Calculated properties

crystal, symmetry, system, functional, remark, surface energy [J/m²]
Hf2TiO6, C2/c, (311) surface, r²SCAN, -, 1.17
Zr2Zn2In(2 2 1) slab, #127, -, r²SCAN, perhaps lowered by a distortion, 1.62
Li3FeF6(01-12) slab, #148, -, r²SCAN, -, 0.42
V3As2(1 1 0) slab, #83, "outermost layer half a layer of V, subsurface 2 As", r²SCAN, -, 1.43
La2PdSb2(10-10) slab, #186, "outermost layer Sb (out of La2Sb), subsurface 2 La (out of La2Sb) and Pd2Sb2", r2SCAN+rVV10, -, 1.11
Ca4Ni4Ge3(1 0 0) slab, #63, "outermost layer Ca4Ni4Ge3, subsurface Ca4Ni4Ge3", r²SCAN, -, 1.17
In2MoO6, P42/mnm, (101) surface, r2SCAN+rVV10, -, 1.09
GaGeO3, P21/c, (10-1) surface, r²SCAN, -, 0.55
Na2ZnSn4Ge(1 1 2) slab, #122, -, r²SCAN, may be polar, 0.57
Cd2Si2AsP3(3 0 -1) slab, #5, -, r²SCAN, -, 0.77
La(CN2)Cl(0 0 1) slab, #11, -, r2SCAN+rVV10, -, 0.58
CeRhIn5(1 0 0) slab, #123, -, r²SCAN, -, 0.99
antiperovskite Sr3PbO(2 1 0) slab, #221, -, r²SCAN, -, 0.84
Mg5Rh6Sn(0 1 0) slab, #65, 19.7 Å film, rMS-RPBEl, doubtful: it includes the strain energy of another functional's geometry, 1.69
CaCu4Zn5In2(2 0 1) slab, #127, -, r²SCAN, -, 1.16
Sc2MgO(0001) slab, #166, -, r²SCAN, -, 1.25
Ca4Bi3, I-43d, (100) surface, r²SCAN, -, 0.54
Sb16Se21S3(-1 1 2) slab, #2, "outermost layer Se3S, subsurface Sb8Se6", r2SCAN+rVV10, -, 0.27
Heusler Rh2MnGe(1 1 0) slab, #225, -, r²SCAN, -, 1.54
MgGaBi(11-20) slab, #156, -, r2SCAN+rVV10, -, 0.30
Sb2Te3(0001) slab, #166, -, LDA, -, 0.16
Cs6MgTl6Sn6(10-11) slab, #148, -, r²SCAN, -, 0.16
Li6Zn2P(10-11) slab, #164, -, r²SCAN, perhaps lowered by a distortion, 0.67
Pb3Sn2Se5(11-20) slab, #166, 8.5 Å film, LDA, doubtful: it includes the strain energy of another functional's geometry, 0.44